* Ca2MgAs2 (space group Cmc2_1, orthorhombic), Li at the Ca position, site 4a at 0 0.03 0, in the growth that favours it most: r²SCAN+rVV10 with HSE06 band edges formation energy in the +1 charge state with the Fermi level at the valence band maximum 2.48 eV, formation energy in the 0 charge state with the Fermi level at the valence band maximum 1.68 eV, formation energy in the -1 charge state with the Fermi level at the valence band maximum 1.72 eV
* Y5MgZn4 (space group P4/mmm): r²SCAN bare intraband plasma frequency ħω_p 3.16 eV, smallest eigenvalue of the unscreened plasma frequency tensor 2.77 eV, first (lowest) plasmon energy 12.49 eV, solar energy absorption of an opaque layer 46 %, T_vis of a 10 nm film 26 %, width of the energy range where the principal components of Re ε differ in sign 0.00 eV
* YNi4Sb2 (space group P4_2/mnm, tetragonal): r²SCAN density of electronic states at εF 0.65 per eV per atom
* glassy Ge10As10Te58Se22: r²SCAN with HSE06's shift (remark: a learned potential made the glass; this method failed a lab check: Tauc gap, between like materials) calculated Tauc gap energy ET 0.886 eV
* Ir2HfAl (space group I4/mmm): r²SCAN 400–700 nm absorption cross section per volume of a sphere in water in the small-particle limit 14 μm²/μm³, 700–1350 nm absorption cross section per volume of a sphere in water in the small-particle limit 1.8 μm²/μm³
* Zn3Se2Te (space group P3m1): r²SCAN (remark: without LO-TO splitting) ω_max(Γ) 227 cm^-1
* CsSc3Ru2Sn (space group P4/nmm, tetragonal): r²SCAN incompressibility 33 GPa
* La2Rh (space group P-3m1, trigonal): r²SCAN+rVV10 energy cost of exfoliation per unit area (ΔE_exf) 55.0 meV/Å², per-atom exfoliation energy 274 meV atom⁻¹, interlayer binding energy for an energetically more favourable stacking 60.8 meV/Å², monolayer DOS at EF 0.86 per eV per atom, work function W of the 2D sheet 2.75 eV